First-principles data

When Gd₂BiO₂(101) (I4/mmm) on a BN(0001) (P6₃/mmc) substrate is calculated with r²SCAN+rVV10, the shortest distance across is 3.38 Å and the interface dipole is 0.422 eV.

When SiO₂(100) (P4₁2₁2) on a PbZrO₃(100) (Pbam) substrate is calculated with r²SCAN+rVV10, the shortest distance across is 1.59 Å.

When SiO₂(01-11) (P3₂21) on a BaSe(100) (Fm-3m) substrate is calculated with r²SCAN+rVV10, the shortest distance across is 2.26 Å.

When Ag(111) (Fm-3m) on a Ca₂GeO₄(010) (Pnma) substrate, lattice match 2 is calculated with r²SCAN+rVV10, the shortest distance across is 2.37 Å and the interface dipole is 1.48 eV.